First-principles data

ordered In0.875Ga0.125P (space group F-43m, cubic), interstitial In diffusion, ion charge: 3, path: the easiest
functional: r²SCAN+rVV10 on a learned potential's paths
activation barrier for hopping: 0.93 eV

TlPb2Ta3O10 (space group P4/mmm)
functional: r2SCAN
formation energy per atom: -2.46 eV/atom

Nb1 O5 Ta1 (space group Pnma, orthorhombic)
functional: r²SCAN shifted to the HSE06 gap
direct-transition absorption onset at α = 1 × 10⁴ cm⁻¹: 4.07 eV
calculated energy difference ΔE (absorption onset minus band gap): 0.12 eV
direct-transition absorption onset at α = 10 × 10⁴ cm⁻¹: 4.70 eV
direct absorption coefficient at 589 nm: 0.00 per μm
ideal solar cell efficiency for a 0.5 μm thick absorber with direct absorption only: 0.0 %

Gd1 P2 S7 Tl2 (space group C2/m, monoclinic)
functional: r²SCAN+rVV10
E_hull: 0.0 meV atom⁻¹
cohesive energy of the solid: 4.02 eV/atom
ρ_calc: 4.75 g/cm^3
heat of formation with spin-orbit effects included: -0.854 eV/atom

Ba2 Bi1 Sb1 Zn1 (space group Cmc21, orthorhombic)
functional: r²SCAN+rVV10
compression modulus: 32 GPa

BaAgAuGeSe4 (space group C2), electrons
functional: r²SCAN + SOC
remark: The undoped crystal's own electrons and holes change the coefficient by 10 μV/K or more up to 10¹⁸ per cm³ at 600 K and up to 10¹⁹ at 900 K, and the second set's often at heavier doping and lower temperature too. Those values hang on the gap, and on giving electrons and holes the same relaxation time. r2SCAN usually makes a gap too narrow. HSE06 gives these bands a gap of 0.81 eV
Seebeck coefficient S at T = 900 K and doping concentration 1e+18 cm⁻³: -4 μV K⁻¹
Seebeck coefficient S at T = 900 K and doping concentration 1e+19 cm⁻³: -245 μV K⁻¹
Seebeck coefficient S at T = 900 K and doping concentration 1e+20 cm⁻³: -207 μV K⁻¹
Seebeck coefficient S at T = 900 K and doping concentration 1e+21 cm⁻³: -93 μV K⁻¹

Rh1 Te4 Zr2 (space group C2/m, monoclinic)
functional: r²SCAN+rVV10
V_zz at the Rh nucleus: 2.58 ×10²¹ V/m²
EFG asymmetry (Rh): 0.89
V_zz at the Zr nucleus: -3.33 ×10²¹ V/m²
EFG asymmetry (Zr): 0.27
magnitude of the Zr quadrupole coupling constant: 14.2 MHz
highest Zr NQR frequency: 4.19 MHz

C2 Nb1 Sc1 (space group P63/mmc, hexagonal), (11-20) slab, film 6.4 angstroms in thickness
functional: r²SCAN+rVV10
density of states N(E) averaged over approximately E_F ± 0.2 eV: 0.281 states/eV per atom

At1 Br2 Y1 (space group C2/m, monoclinic)
functional: r²SCAN+rVV10
m_e* (4° from [10−1]): 2.2 m₀
electron effective mass perpendicular to that direction: 0.69 m₀

In3 Mg2 Zn1 (space group Cm, monoclinic)
functional: r2SCAN
bare Drude plasma energy: 8.42 eV
smallest principal Drude plasma energy ħω_p: 7.59 eV
lowest plasmon energy: 11.38 eV
quasi-static Q_LSPR (−ε_1/ε_2) at 633 nm: 1.3
solar-weighted absorptance of an optically thick sample: 14 %
visible transmittance T_vis at a film thickness of 10 nm: 14 %

Mo1 Zn7 (space group Fm-3m, cubic), holes
functional: HSE06 + SOC
Seebeck coefficient S at T = 600 K and doping concentration 1e+18 cm⁻³: 3 μV K⁻¹
Seebeck coefficient S at T = 600 K and doping concentration 1e+19 cm⁻³: 3 μV K⁻¹
Seebeck coefficient S at T = 600 K and doping concentration 1e+20 cm⁻³: 3 μV K⁻¹
Seebeck coefficient S at T = 600 K and doping concentration 1e+21 cm⁻³: 3 μV K⁻¹

Li7SbO6 (space group R3)
functional: r2SCAN
peak electromechanical coupling k² of the shear thickness mode: 6.1 %
maximum effective transverse piezoelectric stress constant of a clamped thin film: 0.66 C m⁻²
largest energy harvesting figure of merit e_31,f²/ε: 5.6 GPa

Ni1 Rh1 S4 V1 (space group Imma, orthorhombic)
functional: r2SCAN
magnetic moment on the nickel atom: -0.95 Bohr magnetons
magnetic moment on the vanadium atom: 1.46 Bohr magnetons

O3 Pb1 Zr1 (space group Pba2, orthorhombic)
functional: HSE06
calculated min. direct gap: 4.10 eV
calculated E_g^SOC: 3.84 eV
calculated E_g^dir (with SOC): 3.84 eV

CrPdPt6 (space group P4/mmm)
functional: r2SCAN
compression modulus: 243 GPa

F9 Hg2 Rb3 Sr1 (space group P-3m1, trigonal)
functional: r2SCAN
electron effective mass m_n* (density of states): 0.56 m₀
CB effective density of states at 300 K: 1e+19 cm⁻³
ΔE to next CB: 2.31 eV
hole effective mass m_p*: 2.0 m₀
density of states effective mass of holes: 10 m₀
effective density of states for holes at T = 300 K: 8e+20 cm⁻³

Pd3 Pt1 Sr4 (space group Pmm2, orthorhombic)
functional: r2SCAN
remark: metallic, and in good metals electrons carry most of the heat
bulk modulus divided by modulus of rigidity: 2.09
longitudinal wave speed c_L: 3.35 km/s
shear wave velocity: 1.81 km/s
v_m: 2.02 km/s
Debye temp.: 201 K
minimum phonon thermal conductivity: 0.43 W m-1 K-1

MoTc2Ga (space group Fm-3m)
functional: PBEsol
compression modulus: 267 GPa

Br8 La1 Pb2 Tl1 (space group P2/m, monoclinic)
functional: r²SCAN+rVV10
V_zz at the Tl nucleus: 3.65 ×10²¹ V/m²
EFG asymmetry (Tl): 0.65
V_zz at the Pb nucleus: -8.10 ×10²¹ V/m²
EFG asymmetry (Pb): 0.57
V_zz at the La nucleus: 3.05 ×10²¹ V/m²
EFG asymmetry (La): 0.69

ordered Mg0.2Zn0.8S (space group P3m1, trigonal)
functional: r2SCAN
elastic stiffness C11: 118 GPa
elastic stiffness C12: 55.9 GPa
elastic stiffness C13: 44.4 GPa
elastic stiffness C33: 140 GPa
elastic stiffness C44: 24.9 GPa
elastic stiffness C14: -0.4 GPa

C15H17ClN2 (space group P-1, triclinic)
functional: r²SCAN+rVV10 shifted to the HSE06 gap
refractive index at 16° from [001] at a wavelength of 589 nm: 1.63
refractive index n at 31° from [010] (λ = 589 nm): 1.80
589 nm refractive index along an indicatrix axis inclined at 48° to a: 1.85

DyCoB (space group P4/nmm)
functional: r²SCAN+rVV10
compression modulus: 97 GPa

Ga1 In1 O4 Zn1 (space group P2/m, monoclinic), Li_{Zn}-V_{Zn} pair, chemically ordered alloy
functional: HSE06
total magnetic moment in charge state -2: 1 Bohr magnetons
total magnetic moment in charge state -3: 0 Bohr magnetons

Pr2(C2O4)(HPO3)2·4H2O (space group P-1, triclinic)
functional: r2SCAN
shortest H–O distance: 0.97 Å
shortest C–O distance: 1.25 Å
shortest H–P distance: 1.40 Å
shortest P–O distance: 1.52 Å
shortest Pr–O distance: 2.42 Å

LiAgCl4 (space group C2/c)
functional: r²SCAN+rVV10
V_zz at the Li nucleus: 0.015 ×10²¹ V/m²
EFG asymmetry (Li): 0.15
magnitude of the Li quadrupole coupling constant: 0.015 MHz
highest Li NQR frequency: 0.007 MHz
V_zz at the Ag nucleus: -10.7 ×10²¹ V/m²
EFG asymmetry (Ag): 0.03

Ga5IrSi3O15 (space group P21/m)
functional: HSEsol
calculated min. direct gap: 3.04 eV
calculated E_g^SOC: 2.77 eV
ρ_calc: 5.34 g/cm^3
ΔE vs. competing phases: 52 meV atom⁻¹

bixbyite In2O3, Al_{In}-Zn_{In} pair
functional: r2SCAN
remark: the host may rearrange around Al_In–Zn_In(+1); the host may rearrange around Zn_In(+1)
binding energy of the complex (positive means attraction) for Al_{In}[0] + Zn_{In}[+1] → (Al_{In}-Zn_{In})[+1]: 0.15 eV

Re4 Ta1 W2 (space group I4mm, tetragonal)
functional: LDA
remark: doubtful: it includes the strain energy of another functional's geometry
formation energy per atom: 0.09 eV/atom

SrTi0.5Sn0.5O3/BiLu0.75Al0.25O3 interface, pseudomorphic on SrTi0.5Sn0.5O3(001)
functional: a dielectric-dependent hybrid + SOC
remark: this method failed a lab check: barrier for electrons
conduction band offset (BiLu0.75Al0.25O3 relative to SrTi0.5Sn0.5O3): -0.750 eV

WB2 (10-12) covered by WC (10-11)
functional: r²SCAN+rVV10
W_sep: 4.77 J/m2
d_min (film–substrate): 2.06 Å
contact potential V_c: -0.633 eV

Zr5CrSb2 (space group I4/mcm)
functional: r2SCAN
orbital-resolved DOS at E_F for Zr 4d (eV⁻¹ per Zr atom): 0.91
orbital-resolved DOS at E_F for Cr 3d (eV⁻¹ per Cr atom): 0.66
orbital-resolved DOS at E_F for Sb 5s (eV⁻¹ per Sb atom): 0.012
orbital-resolved DOS at E_F for Sb 5p (eV⁻¹ per Sb atom): 0.090

BaFeRuGe2 (space group I-4m2), (001) surface
functional: r2SCAN
surface formation energy: 0.80 J/m2